DFT-r2SCAN gives Ti3WRh2 (space group P4/mmm) a mean Bader basin volume (Ti) of 9.6 Å³, a mean Bader basin volume (W) of 21.1 Å³ and a mean Bader basin volume (Rh) of 20.3 Å³.

r²SCAN+rVV10 gives BiCdO2Br (space group P21/m) a mean Bader basin volume (Bi) of 21.7 Å³, a mean Bader basin volume (Cd) of 15.9 Å³, a mean Bader basin volume (O) of 13.7 Å³ and a mean Bader basin volume (Br) of 33.6 Å³.

DFT-r2SCAN predicts that CuAg₂Zn₄ (space group P1, #1) has a mean Bader basin volume (Cu) of 13.6 Å³, a mean Bader basin volume (Ag) of 17.4 Å³ and a mean Bader basin volume (Zn) of 13.4 Å³.

DFT-r2SCAN gives CeScSi₃ (space group Cmcm, #63) a mean Bader basin volume (Ce) of 20.2 Å³, a mean Bader basin volume (Sc) of 12.2 Å³ and a mean Bader basin volume (Si) of 21.4 Å³.

DFT-r2SCAN predicts that La₆Zn₅ (space group Immm, #71) has a mean Bader basin volume (La) of 27.9 Å³ and a mean Bader basin volume (Zn) of 28.4 Å³.

r²SCAN+rVV10 gives Mn2HfTe4 (space group C2/m) a mean Bader basin volume (Mn) of 13.8 Å³, a mean Bader basin volume (Hf) of 15.0 Å³ and a mean Bader basin volume (Te) of 36.4 Å³.

DFT-r2SCAN predicts that TaCrAl (space group Imma) has a mean Bader basin volume (Ta) of 18.1 Å³, a mean Bader basin volume (Cr) of 17.2 Å³ and a mean Bader basin volume (Al) of 9.9 Å³.

DFT-r2SCAN predicts that α-zirconium oxide phosphate has a mean Bader basin volume (Zr) of 10.2 Å³, a mean Bader basin volume (P) of 2.8 Å³ and a mean Bader basin volume (O) of 16.1 Å³.

DFT-r2SCAN predicts that ZrCoZnAl (space group F4̄3m, #216) has a mean Bader basin volume (Zr) of 13.8 Å³, a mean Bader basin volume (Co) of 18.5 Å³, a mean Bader basin volume (Zn) of 16.7 Å³ and a mean Bader basin volume (Al) of 10.8 Å³.

r²SCAN+rVV10 gives CuI₂Cl (space group P2₁/m, #11) a mean Bader basin volume (Cu) of 14.9 Å³, a mean Bader basin volume (I) of 37.6 Å³ and a mean Bader basin volume (Cl) of 27.3 Å³.

DFT-r2SCAN gives Ba₂MgIn₃Al₄ (space group P4̄m2, #115) a mean Bader basin volume (Ba) of 28.4 Å³, a mean Bader basin volume (Mg) of 9.1 Å³, a mean Bader basin volume (In) of 33.5 Å³ and a mean Bader basin volume (Al) of 24.8 Å³.

DFT-r2SCAN gives YSc₂Pd₂ (space group P4/mbm, #127) a mean Bader basin volume (Y) of 20.8 Å³, a mean Bader basin volume (Sc) of 12.7 Å³ and a mean Bader basin volume (Pd) of 29.8 Å³.

DFT-r2SCAN predicts that NbRhCuGa (space group F-43m) has a mean Bader basin volume (Nb) of 13.4 Å³, a mean Bader basin volume (Rh) of 18.3 Å³, a mean Bader basin volume (Cu) of 12.6 Å³ and a mean Bader basin volume (Ga) of 13.4 Å³.

DFT-r2SCAN gives Mn₂Cu (space group P1̄, #2) a mean Bader basin volume (Mn) of 12.9 Å³ and a mean Bader basin volume (Cu) of 14.3 Å³.

DFT-r2SCAN predicts that Ru₅Ir₇ (space group Cm, #8) has a mean Bader basin volume (Ru) of 12.8 Å³ and a mean Bader basin volume (Ir) of 14.7 Å³.

r²SCAN+rVV10 predicts that K₂CaCdBi₂ (space group Ibam, #72) has a mean Bader basin volume (K) of 25.6 Å³, a mean Bader basin volume (Ca) of 16.6 Å³, a mean Bader basin volume (Cd) of 27.2 Å³ and a mean Bader basin volume (Bi) of 61.4 Å³.

DFT-r2SCAN gives Hf₆MnFe₅ (space group Immm, #71) a mean Bader basin volume (Hf) of 13.6 Å³, a mean Bader basin volume (Mn) of 16.2 Å³ and a mean Bader basin volume (Fe) of 17.1 Å³.

r²SCAN+U predicts that V4O9 (space group Pnma) has a mean Bader basin volume (V) of 7.0 Å³ and a mean Bader basin volume (O) of 13.7 Å³.

r²SCAN+rVV10 gives CdI2-type germanium diiodide a mean Bader basin volume (Ge) of 19.2 Å³ and a mean Bader basin volume (I) of 43.6 Å³.

DFT-r2SCAN predicts that Sc₃InGa₂ (space group P4/mmm, #123) has a mean Bader basin volume (Sc) of 12.8 Å³, a mean Bader basin volume (In) of 29.4 Å³ and a mean Bader basin volume (Ga) of 25.5 Å³.

DFT-r2SCAN predicts that Sr₂Rh₃Pt (space group R3̄m, #166) has a mean Bader basin volume (Sr) of 16.5 Å³, a mean Bader basin volume (Rh) of 19.8 Å³ and a mean Bader basin volume (Pt) of 22.3 Å³.

DFT-r2SCAN gives Mg₃Ir₄Al₇ (space group C2/m, #12) a mean Bader basin volume (Mg) of 6.0 Å³, a mean Bader basin volume (Ir) of 38.8 Å³ and a mean Bader basin volume (Al) of 8.3 Å³.

r²SCAN+U+rVV10 predicts that CsYCoBr6 (space group C2) has a mean Bader basin volume (Cs) of 39.5 Å³, a mean Bader basin volume (Y) of 14.7 Å³, a mean Bader basin volume (Co) of 11.7 Å³ and a mean Bader basin volume (Br) of 39.3 Å³.

DFT-r2SCAN gives CaAgZn₁₁ (space group C2/m, #12) a mean Bader basin volume (Ca) of 13.9 Å³, a mean Bader basin volume (Ag) of 18.9 Å³ and a mean Bader basin volume (Zn) of 15.6 Å³.